Calculated properties

crystal & symmetry & theory & result \\
\hline
BAl2As3 & I-4m2 & PET-OMAD-S+D3(BJ) (machine-learned potential) & volume of the unit cell 229.2 Å³; number of formula units Z 2; volume per atom 19.10 Å³ \\
monoclinic Cl4CuKRb & P21/m & r2SCAN+U+rVV10 & unit-cell volume (Z = 2) 387.8 Å³; volume per atom 27.70 Å³ \\
orthorhombic Bi2CdGa2 & Cmmm & LDA & cell volume V (10 atoms) 250.1 Å³; volume per atom 25.01 Å³ \\
Ga2SeS & P2/m & HSE06+D3 & unit-cell volume 188.2 Å³; number of formula units Z 2 \\
tetragonal MoW3 & P4/mmm & PET-OMAD-S (machine-learned potential) & unit cell volume 62.45 Å³; number of formula units Z 1; volume per atom 15.61 Å³ \\
monoclinic Nb4Zr & C2/m & vdW-DF2 & unit cell volume (Z = 2) 201.3 Å³ \\
orthorhombic MoPt & Pmma & EAM (force field) & unit cell volume (4 atoms) 63.84 Å³ \\
tetragonal Cl5Cs2RbYb & P4/mmm & r2SCAN+rVV10 & unit cell volume (9 atoms) 325.0 Å³ \\